- tetragonal In(101) deposited on hexagonal MoS2(0001): r2SCAN+rVV10 with HSE06 band edges (remark: this method failed a lab check: a barrier's change between two metals on one substrate) Schottky barrier to the conduction band 0.389 eV, Schottky barrier to the valence band 1.06 eV
- single-layer MoTe2/Al(110) interface: r2SCAN+rVV10 with HSE06 band edges (remark: this method failed a lab check: a barrier's change between two contacts, against spectra) Schottky barrier to the conduction band 0.433 eV, Schottky barrier to the valence band 0.943 eV
- ScRh/InGaAs2(001) Schottky contact: r2SCAN with HSE06 band edges (remark: this method failed its lab check) Schottky barrier to the conduction band -0.35 eV, Schottky barrier to the valence band 0.87 eV
- quartz-structured SiO2(0001) with a W(110) overlayer: r2SCAN+rVV10 with HSE06 band edges Schottky barrier to the conduction band 2.48 eV [measured: W on SiO2 (amorphous): Schottky barrier for electrons 3.6 eV (film)]
- GaN(10−10) with an Au(111) overlayer: r2SCAN+rVV10 with HSE06 band edges Schottky barrier to the conduction band 1.51 eV [measured: Au on GaN: Schottky barrier for electrons 0.9 eV (chemically cleaned, air-exposed surface, SXPS)]
- Re2P/ZnO(0001) Schottky contact: r2SCAN with HSE06 band edges (remark: this method failed its lab check) Schottky barrier to the conduction band 0.01 eV, Schottky barrier to the valence band 2.49 eV
- Au5Sn/AlN(0001) Schottky contact: r2SCAN with HSE06 band edges (remark: this method failed its lab check) Schottky barrier to the conduction band 2.36 eV, Schottky barrier to the valence band 3.25 eV
- rhombohedral NiS(02-21) deposited on orthorhombic CaSnO3(010): r2SCAN+rVV10 with HSE06 band edges (remark: this method failed a lab check: a barrier's change between two metals on one substrate) Schottky barrier to the conduction band 1.49 eV, Schottky barrier to the valence band 2.72 eV
- β-gallia-structured Al2O3(100) with a Ru(0001) overlayer: r2SCAN+rVV10 with HSE06 band edges Schottky barrier to the conduction band 2.67 eV
- single-layer phosphorene/Os(0001) interface: r2SCAN+rVV10 with HSE06 band edges (remark: the sheet didn't stay whole; this method failed a lab check: a barrier's change between two contacts, against spectra) Schottky barrier to the conduction band 0.427 eV, Schottky barrier to the valence band 1.09 eV
- cubic LaPd3(110) deposited on cubic CuI(110): r2SCAN+rVV10 with HSE06 band edges (remark: this method failed a lab check: a barrier's change between two metals on one substrate) Schottky barrier to the conduction band 1.76 eV, Schottky barrier to the valence band 0.799 eV
- single-layer WSSe (Se side down)/Ti3C2Cl2 interface: r2SCAN+rVV10 with HSE06 band edges (remark: this method failed a lab check: a barrier's change between two contacts, against spectra) Schottky barrier to the conduction band 1.33 eV, Schottky barrier to the valence band 0.604 eV